| compound | space group | theory | result | expt. |
|---|---|---|---|---|
| magnesium beryllium phosphide (MgBe2P2) | #164 | r²SCAN | phonon contribution to the entropy (T = 50 K) 2.5 J/(mol K); phonon contribution to the entropy (T = 100 K) 16.5 J/(mol K); phonon contribution to the entropy (T = 200 K) 56.5 J/(mol K); phonon contribution to the entropy (T = 298 K) 92.5 J/(mol K); phonon contribution to the entropy (T = 600 K) 169.5 J/(mol K); phonon contribution to the entropy (T = 1000 K) 231.0 J/(mol K) | - |
| nickel boride (NiB) | #62 | r²SCAN | softest optical mode frequency at q = 0 (negative if unstable) 175.3 cm-1; mean coefficient of linear thermal expansion at T = 300 K 9.411 ppm/°C; thermodynamic Grüneisen parameter γth at 300 K 1.953; molar heat capacity at constant pressure and 300 K 38.24 J/(mol K); S(298.15 K) 35.20 J/(mol K) | NiB (Cmcm): heat capacity = 34.63 J/(mol K) (298.15 K), standard entropy = 30.1 J/(mol K) (298 K) |
| intermetallic TiRh2Sn2 | #59 | r²SCAN | ΔE_hull 21 meV atom⁻¹; atomisation energy per atom 5.05 eV atom⁻¹; electronic density of states at the Fermi level N(EF) 0.39 per eV per atom; bare linear specific-heat coefficient γb 4.60 mJ/(mol K²); mass per unit volume 8.87 g/cc; energy of formation including the spin-orbit interaction -0.625 eV atom⁻¹ | - |
| Sr4CuRu3O12 | Im-3m | r²SCAN | ΔE_hull 32 meV atom⁻¹; atomisation energy per atom 5.17 eV atom⁻¹; electronic density of states at the Fermi level N(EF) 0.38 per eV per atom; bare linear specific-heat coefficient γb 18.0 mJ/(mol K²); mass per unit volume 6.21 g/cc | - |